Computed values

NbPd₇ in I4/mmm, No. 139, (1 1 4) slab | r2SCAN | work function: 5.0 eV